Simulation summary

We ran r2SCAN meta-GGA on monoclinic Cs₃ZnAlO₄ in C2 and found that its unit cell volume is 756.4 Å³ and its number of formula units Z is 4.
We ran r2SCAN meta-GGA on triclinic Bi₂Zr₅O₁₃ in P-1 and found that its unit cell volume is 501.6 Å³ and its number of formula units Z is 2.
When θ-Al₂O₃ in C2/m is calculated with PET-OMAD-S (machine-learned potential), the unit cell volume (Z = 4) is 188.7 Å³ and the volume per atom is 9.436 Å³.
We ran HSE06 hybrid DFT on cubic Ba₂FeTaO₆ in Fm-3m and found that its unit cell volume (Z = 4) is 530.4 Å³.
When cubic Ba₆HfO₈ in Fm-3m is calculated with SevenNet-0 (machine-learned potential), the unit cell volume is 1277 Å³ and the number of atoms in the cell is 60.
We ran AM05 on Li2Ge5 in P4/mbm and found that its unit cell volume is 234.8 Å³ and its number of atoms in the cell is 14.
We ran PET-OMAD-S (machine-learned potential) on rhombohedral Hg₂SeTe in R3m and found that its unit cell volume (hexagonal axes) is 380.7 Å³ and its number of formula units Z is 3.
We ran optB88-vdW on hexagonal CrNbN₂ in P-6m2 and found that its unit cell volume is 39.18 Å³ and its number of formula units Z is 1.
When NaScBi2O6 in R3 is calculated with r2SCAN+D3(BJ), the unit cell volume (hexagonal axes) is 415.8 Å³, the number of formula units Z is 3 and the volume per atom is 13.86 Å³.
When CoNiSi4 in R-3m is calculated with r2SCAN meta-GGA, the unit cell volume (hexagonal axes, 18 atoms) is 227.7 Å³.
We ran r2SCAN meta-GGA on tetragonal ordered Sc₂Si₀.₅Ge₀.₅S in I-4m2 and found that its unit cell volume is 308.8 Å³ and its number of atoms in the cell is 16.
When tetragonal Nb₂MoRu₉ in P4/mmm is calculated with r2SCAN meta-GGA, the unit cell volume is 172.6 Å³, the number of atoms in the cell is 12 and the volume per atom is 14.39 Å³.
We ran SevenNet-l3i5 (machine-learned potential) on cubic In₄P₃N in P-43m and found that its unit cell volume (Z = 1) is 184.4 Å³.
We ran optB88-vdW on rhombohedral In₅As₄Sb in R3m and found that its unit cell volume (hexagonal axes) is 924.7 Å³ and its number of formula units Z is 3.
When CaSc8Pt10 in I4/m is calculated with r2SCAN meta-GGA, the unit cell volume is 719.0 Å³, the number of atoms in the cell is 38 and the volume per atom is 18.92 Å³.
We ran DFT (PBE) on rhombohedral Na₂Mn₃Cl₈ in R-3m and found that its unit cell volume (hexagonal axes, Z = 3) is 963.3 Å³.